Formula & Symmetry & Case & Theory & Remark & Result \\
\hline
Fe$_{2}$Co$_{7}$Pt$_{3}$ intermetallic & Cm & (001) in-plane biaxial strain of -3% & HSE06 hybrid DFT & - & computed energy band gap 0.00 eV \\
palladium telluride Pd$_{3}$Te$_{4}$ & C2/m & (20$\bar{1}$) facet & r2SCAN+rVV10 & - & work function Φ 4.89 eV \\
single-layer Sb$_{2}$Te$_{3}$/TaN (110) interface & - & - & r2SCAN+rVV10 & the sheet didn't stay whole & ideal work of separation (unrelaxed) 2.500 J m-2; monolayer–substrate separation 2.496 angstrom; WF of the contact 4.360 eV; change in E$_{vac}$ after adding the 2D layer 0.174 eV \\
RbGeB$_{3}$O$_{7}$ & Pna2$_{1}$ & - & r2SCAN meta-GGA & - & Rb 4p orbital occupancy per atom 6.0; rubidium 4p band centre (filled states only, valence band top at zero) -8.09 eV; Ge 4s orbital occupancy per atom 0.6; germanium 4s band centre (filled states only, valence band top at zero) -7.83 eV; Ge 4p orbital occupancy per atom 1.0; germanium 4p band centre (filled states only, valence band top at zero) -4.50 eV \\
strontium cadmium titanium oxide SrCd$_{3}$Ti$_{4}$O$_{12}$ & Im$\bar{3}$ & - & r2SCAN meta-GGA & - & position of the highest-frequency peak in the titanium NQR spectrum 0.571 MHz; principal component of the electric field gradient at the oxygen site -2.01 ×10²¹ V/m²; O quadrupolar asymmetry parameter η$_{Q}$ 0.30; O quadrupolar coupling constant C$_{Q}$ (absolute value) 1.25 MHz; position of the highest-frequency peak in the oxygen NQR spectrum 0.367 MHz \\
Hf$_{2}$PtS$_{2}$Te$_{2}$Se$_{2}$ & Cm & - & r2SCAN+D3(BJ) & - & ΔE$_{f}$ -1.03 eV per atom \\
Ga$_{4}$GeSb$_{2}$Se & I$\bar{4}$ & (100) facet & r2SCAN meta-GGA & - & surface energy σ 0.66 J m-2 \\
NiAu$_{2}$ intermetallic & Cmmm & chemically ordered, Cmmm & GGA-PBEsol & doubtful: it relaxed to a cell whose proportions differ from the given one's by over 8% & computed energy band gap 0.00 eV \\
YNbSi & P4/nmm & - & r2SCAN meta-GGA & - & computed energy band gap 0.00 eV \\
lanthanum palladium telluride La$_{2}$Pd$_{2}$Te & P4/mbm & - & r2SCAN+rVV10 & - & CIELAB lightness 73; colour parameter a* 5; CIELAB yellow-blue coordinate b* 4; CIELAB chroma C* 6 \\
RbKSiTeS2 & C2/m & - & r2SCAN+rVV10 & - & ΔE(VB1–VB2) 0.00 eV \\
magnesium copper germanide Mg$_{2}$Cu$_{3}$Ge$_{2}$ & C2/m & - & r2SCAN meta-GGA & - & real permittivity ε′ at 633 nm -8.1; ε$_{2}$ at 633 nm 23 \\
Cu$_{2}$O (111) (Pn$\bar{3}$m) grown on ZrO$_{2}$ (111) (Fm$\bar{3}$m) & - & - & r2SCAN+rVV10 & - & W$_{sep}$ 1.46 J m-2; shortest nearest-neighbour distance across the interface 1.86 angstrom; interface dipole barrier 0.04 eV \\
copper aluminum germanide Cu$_{12}$Al$_{3}$Ge & P4/mmm & - & r2SCAN meta-GGA & - & ratio of absorption cross-section to particle volume for a small sphere suspended in water at wavelengths of 400 to 700 nm 25 μm²/μm³; ratio of absorption cross-section to particle volume for a small sphere suspended in water at wavelengths of 700 to 1350 nm 2.0 μm²/μm³ \\
SrCa$_{2}$Zn$_{2}$Ga$_{2}$ intermetallic & R$\bar{3}$m & - & r2SCAN meta-GGA & - & imaginary part of the dielectric constant due to interband transitions at 3 eV 9.7; imaginary part of the dielectric constant due to interband transitions at 5 eV 4.9 \\
mercury indium lead bromide HgIn$_{2}$PbBr$_{4}$ & C2/m & - & GGA-PBEsol & - & lowest ω$_{opt}$(Γ) (< 0 if imaginary) 16.68 cm-1 \\
KICl$_{2}$ & P2$_{1}$/c & - & r2SCAN+rVV10 & - & effective mass of electrons 3.70 m_e \\
Ba$_{2}$Ti$_{6}$O$_{11}$N$_{2}$ & Cm & free carriers (electrons) & r2SCAN with spin–orbit coupling & - & peak τ-scaled power factor σS²/τ at 300 K 6.3 ×10¹⁰ W/(m K² s); peak τ-scaled power factor σS²/τ at 600 K 11 ×10¹⁰ W/(m K² s); peak τ-scaled power factor σS²/τ at 900 K 17 ×10¹⁰ W/(m K² s) \\
TiNb4 & R-3m & - & r2SCAN+SOC & - & density of states within about 0.2 eV of the Fermi energy 1.406 states/eV per atom \\
Sr(VO)2(PO4)2 & Fdd2 & - & r2SCAN+U & - & Θ$_{CW}$ 6.4 K \\
ordered Sn$_{0.125}$Ge$_{0.875}$ & P$\bar{4}$m2 & - & MACE-MPA-0 (machine-learned potential) & - & lowest ω$_{opt}$(Γ) (< 0 if imaginary) 56.08 cm-1 \\
rubidium protactinium fluoride RbPaF$_{6}$ & Cmme & - & r2SCAN+rVV10 & has imaginary modes; without LO-TO splitting & highest-frequency Γ mode without LO–TO splitting 566 cm-1 \\
cesium calcium gallium telluride CsCaGaTe$_{3}$ & Cmcm & - & r2SCAN+rVV10 & - & ΔE$_{f}$ -1.20 eV per atom \\
Fm-3m BaSe(100) on Ibam Ba2ZnAs2(010) & - & - & r2SCAN+rVV10 with HSE06 band edges & - & valence band lineup (BaSe measured from Ba$_{2}$ZnAs$_{2}$) -1.63 eV; conduction band lineup (BaSe measured from Ba$_{2}$ZnAs$_{2}$) -0.0763 eV \\